Computed values

Ti2RuO6 in P42/mnm / r2SCAN+U / total magnetic moment: 0.00 μB per formula unit